Task: estimate the r2SCAN result for tetragonal LaPd2AlSn (space group P4/nmm, #129).
Answer: imaginary part of the interband dielectric function at 3 eV 7.7 and imaginary part of the interband dielectric function at 5 eV 7.5

Q: What does r2SCAN+rVV10 give for 119Sn Mössbauer spectroscopy of monoclinic K2Ce2SnSe6 (space group C2/m, #12)?
A: The chemical isomer shift of tin relative to SnO2 or CaSnO3 is 3.69 mm/s, the electric quadrupole splitting at the tin nucleus is 0.19 mm/s, the electric field gradient Vzz at Sn is -2.29 ×10²¹ V/m² and the EFG asymmetry parameter η at the Sn site is 0.24.

Q: What does r2SCAN give for tetragonal FeNi2Pt (space group P4/mmm, #123) (remark: metallic, and in good metals electrons carry most of the heat)?
A: The B/G ratio is 2.06, the speed of longitudinal sound waves is 5.39 km/s, the shear-wave speed cs is 2.93 km/s, the mean acoustic wave velocity is 3.27 km/s, the Debye characteristic temperature is 422 K and the amorphous limit of the lattice thermal conductivity is 1.2 W/(m K).

Q: What does DD-RSH-CAM give for a v_{O} center in monoclinic CaAl2O4 (space group P21/c, #14) (atomic position 4e: 0.49, 0.66, 0.56) (remark: further charges may be stable)?
A: The transition level ε(0/+2) measured from the VBM is 5.35 eV and the transition level ε(0/+2) measured down from the CBM is 3.19 eV.

Task: estimate the r2SCAN result for cubic Pa7Tl (space group Fm-3m, #225).
Answer: volume-normalized absorption cross section of a small nanosphere in water (400–700 nm) 9.7 μm²/μm³ and volume-normalized absorption cross section of a small nanosphere in water (700–1350 nm) 2.6 μm²/μm³

Q: What does r2SCAN give for CaMg4Zn2 (space group R-3m)?
A: The ⟨V_Bader⟩(Ca) is 16.1 Å3, the ⟨V_Bader⟩(Mg) is 10.6 Å3 and the ⟨V_Bader⟩(Zn) is 48.9 Å3.

Q: What does r2SCAN+rVV10 give for monoclinic C5H9Cl5MoNO2 (space group P21, #4)?
A: The elastic modulus c44 is 5.2 GPa, the elastic modulus c55 is 7.6 GPa, the elastic modulus c66 is 10.4 GPa, the elastic modulus c15 is -0.2 GPa, the elastic modulus c25 is 0.9 GPa and the elastic modulus c35 is -1.7 GPa.

Q: What does r2SCAN+rVV10 shifted to the HSE06 gap give for monoclinic Ca(NH3)2Br2 (space group C2/m, #12)?
A: The energy at which direct absorption first reaches 1 per micrometre is 5.78 eV, the calculated offset of the absorption onset above the band gap is 0.06 eV, the energy at which direct absorption first reaches 10 per micrometre is 6.61 eV, the direct contribution to the absorption coefficient at 589 nm is 0.00 per μm and the ideal solar cell efficiency for a 0.5 μm thick absorber with direct absorption only is 0.0 %.

Task: estimate the HSE06 result for a Na_{Ba} center in rhombohedral Ba2NH (space group R-3m, #166) (remark: further charges may be stable).
Answer: transition level ε(-1/+2) measured from the VBM 1.13 eV and transition level ε(-1/+2) measured down from the CBM 0.85 eV

Q: What does r2SCAN+U give for MgV4O10 (space group Amm2)?
A: The magnetic moment per atom is 0.00 Bohr magnetons per atom.

Q: What does r2SCAN give for monoclinic La2CuRuO6 (space group C2/m, #12)?
A: The average volume per atom is 12.5 Å3/atom.

Task: estimate the r2SCAN result for orthorhombic Sc2Ru3Si5 (space group Ibam, #72).
Answer: CIE L* 73, CIELAB a* 0.00, color parameter b* -2 and chroma C* 2

Task: estimate the r2SCAN with HSE06 band edges result for F on O's site in CsSb(PO4)2 (space group P-3) (site 2d at 1/3 2/3 0.15).
Answer: number of unpaired electrons (q = +1) 0.00, number of unpaired electrons (q = 0) 1 and number of unpaired electrons (q = -1) 0.00

Task: estimate the PBEsol result for cubic BaRaZrSnO6 (space group F-43m, #216) (remark: doubtful).
Answer: hole effective mass mh* harmonically averaged over directions 1.219 m_e

Task: estimate the HSE06 result for monoclinic Ag2HgSnS2Te2 (space group C2, #5).
Answer: calculated VBM–CBM gap 0.60 eV

Q: What does r2SCAN give for tetragonal Mn3Ni (space group P4/mmm, #123)?
A: The resistivity–mean free path product along the worst axis is 10.1 ×10⁻¹⁶ Ω m² and the transport spin polarization is 10 %.

Task: estimate the r2SCAN+U result for orthorhombic K2CoSiO4 (space group Pca21, #29).
Answer: distance to the convex hull 0.0 meV per atom and calculated density 3.29 g/cc

Task: estimate the vdW-DF-cx result for Ca2ZrSnN4 (space group P2/m).
Answer: lowest optical-branch frequency at the BZ center (negative for an imaginary mode) 92.94 1/cm

Task: estimate the MACE-MPA-0 (machine-learned potential) result for NaAlHfO4 (space group I-4).
Answer: G_VRH 22.72 GPa, VRH Young's modulus 57.95 GPa, single-crystal elastic constant C11 67.99 GPa, single-crystal elastic constant C12 24.33 GPa, single-crystal elastic constant C13 34.13 GPa and single-crystal elastic constant C33 66.61 GPa

Q: What does r2SCAN+rVV10 give for Bi(0001) on LaInO3(100) (orthorhombic perovskite structure) (remark: this method failed a lab check: a work of adhesion's change between two substrates)?
A: The W_sep is 0.44 J m-2, the work of adhesion (lesser of the work of separation and twice the metal surface energy) is 0.44 J m-2 and the wetting angle is 65 degrees.

Task: estimate the r2SCAN result for tetragonal PdGa8 (space group I4/mmm, #139).
Answer: ⟨V_Bader⟩(Pd) 17.7 Å3 and ⟨V_Bader⟩(Ga) 17.7 Å3

Q: What does r2SCAN+rVV10 give for orthorhombic Sc2TaCo3 (space group Cmmm, #65)?
A: The magnetic moment per atom is 0.36 Bohr magnetons per atom.

Q: What does r2SCAN give for rhombohedral Am6MoO12 (space group R-3, #148)?
A: The Bader partial charge averaged over Am sites is 2.08 e, the Bader partial charge averaged over Mo sites is 2.74 e and the Bader partial charge averaged over O sites is -1.27 e.

Task: estimate the PET-MAD-S 1.6 (machine-learned potential) result for TaNbBi2 (space group Pmm2) (+2% biaxial strain in the (010) plane, other dimensions held).
Answer: lowest optical-branch frequency at the BZ center (negative for an imaginary mode) 40.06 1/cm

Q: What does r2SCAN with HSE06 band edges give for interstitial Zr in reidite (ZrSiO4) (space group I41/a) (in the growth that favours it most) (remark: further charges may be stable)?
A: The midgap formation energy is 3.38 eV.

Task: estimate the r2SCAN result for TaNi6Al (space group P4/mmm).
Answer: plasma energy ħω_p 2.27 eV, rms electron group velocity at EF 4.27 ×10⁵ m/s, electrical resistivity times electron MFP 44.4 ×10⁻¹⁶ Ω m², minimum unscreened plasma frequency 2.08 eV, maximum Drude plasma frequency 2.35 eV and ρ × λ (best axis) 41.2 ×10⁻¹⁶ Ω m²

Q: What does HSE06 give for monoclinic NaBa2Fe2N3 (space group C2/c, #15)?
A: The formation energy from the elements is -0.49 eV per atom.

Q: What does r2SCAN give for SrCa2AuN (space group P4/mmm)?
A: The DOS(EF) (with SOC) is 0.37 per eV per atom.

Task: estimate the r2SCAN+rVV10 result for triclinic C9H15N5O3 (space group P-1, #2).
Answer: Bader partial charge averaged over C sites 0.65 e, Bader partial charge averaged over H sites 0.18 e, Bader partial charge averaged over O sites -1.02 e and Bader partial charge averaged over N sites -1.10 e

Q: What does r2SCAN give for CaAl12Si4O27 (space group P-3) (at 600 K)?
A: The κ_lat (a axis) is 5.0 W/(m K), the lattice thermal conductivity along the b axis is 5.0 W/(m K) and the κL along c is 5.0 W/(m K).

Q: What does r2SCAN+rVV10 give for Ta18.5Y6.9Si6O68.6 glass (remark: a learned potential made the glass)?
A: The mass density (ρ) is 6.10 g/cc.

Q: What does r2SCAN+rVV10 with HSE06 band edges give for O on Sb's site in anti-Ruddlesden-Popper Ca4Sb2O (space group I4/mmm) (in the growth that favours it most)?
A: The midgap formation energy is 1.89 eV.